r2SCAN+U+rVV10 predicts that orthorhombic Br₅LiMnRb₂ (space group Cmc2₁, #36) has a Mn quadrupolar coupling magnitude of 28.3 MHz and a Mn NQR frequency ν_NQR (highest line) of 8.03 MHz.
r²SCAN gives Sr2LaPd (space group P4/nmm) a plasma frequency of 2.33 eV, an RMS Fermi velocity of 3.62 ×10⁵ m/s, a lowest free-carrier plasma energy of 0.90 eV and a maximum Drude plasma frequency of 2.78 eV.
HSE predicts that a nitrogen-on-oxygen substitution in amorphous Al₂₈.₅₇Mg₁₄.₂₉O₅₇.₁₄ (remark: this method missed its lab check; a learned potential made the glass) has a standard deviation of the vertical 0 → -1 trap level above the valence band edge, taken over sites of 0.39 eV and a standard deviation of the vertical -1 → 0 trap level above the valence band edge, taken over sites of 0.47 eV.
r²SCAN gives Nb4NiSi (space group P4/mcc) an optical absorption per unit volume of a small spherical particle in water between 400 and 700 nm of 11 μm²/μm³ and an optical absorption per unit volume of a small spherical particle in water between 700 and 1350 nm of 3.4 μm²/μm³.
r2SCAN+U gives O3-potassium chromite (at 600 K) a percentage ratio of third-order to harmonic forces under classical thermal sampling of 21, a 100 × τ_4ph⁻¹/τ_total⁻¹ for heat-carrying modes of 14 and an off-diagonal contribution to lattice thermal conductivity in percent of 2.
r2SCAN+U gives monoclinic Cs₂O₁₂Pu₃Tl (space group C2/m, #12) a formation energy from the elements of -2.2 eV/atom.
r2SCAN+U+rVV10 gives CsMoReO7 (space group Cc) a formation energy from the elements of -2.0 eV/atom.
r2SCAN+U gives trigonal Ba₃NbO₉Ti₂ (space group P3̄m1, #164) a DOS at EF of 0.17 per eV per atom.
r2SCAN+rVV10 gives BeO(0001)A on rhombohedral LaAlO₃(101̄1), coincidence cell 2 a work of separation of 2.73 J/m2, a shortest nearest-neighbor distance across the interface of 1.49 Å and an interfacial dipole shift of -1.02 eV.
r2SCAN+rVV10 predicts that Sr(101̄0) on BaWO₄(112), coincidence cell 3 has a shortest nearest-neighbor distance across the interface of 2.46 Å and an interfacial dipole shift of 0.239 eV.
the study of doping limits (r2SCAN, against HSE06's band edges) predicts that monoclinic Bi₃LiS₅ (space group C2/m, #12) has an n-type pinning energy below the CBM of 0.41 eV, a p-type pinning energy relative to the VBM of 0.82 eV and a larger of the n-type and p-type doping limits of 0.82 eV.
CAM-B3LYP predicts that monoclinic BiLaRb₂STe₃ (space group Pm, #6) has an average volume per atom of 39 A^3/atom.
r²SCAN predicts that rhombohedral Ac₂HgIr (space group R3̄m, #166) has a per-atom electron population of the occupied Hg(5d) states of 9.9 and an occupied Hg 5d band centre relative to EF of -7.77 eV.
r2SCAN+SOC predicts that NaMgP (space group P4/nmm) has a SOC-induced valence-band spin splitting of 0.00 meV, a spin-splitting parameter α of the valence band of 0.00 eV Å, an energy separation of the spin-split conduction bands of 0.00 meV and a spin-splitting strength α in the conduction band of 0.00 eV Å.
HSE predicts that rhombohedral Cl₆InLuTl₂ (space group R3, #146) has a lowest zone-center optical phonon frequency (negative if imaginary) of 29.67 1/cm.
r2SCAN+U shifted to the HSE06 gap gives orthorhombic CoO₄RhZn (space group Imma, #74) a long-wavelength refractive index of 2.40, an optical dielectric constant of 5.74, a n(589 nm) of 2.54, a birefringence in the long-wavelength limit of 0.041, a double refraction for 589 nm light of 0.044 and a photon energy hν at the 1 per micron onset of direct absorption of 2.91 eV.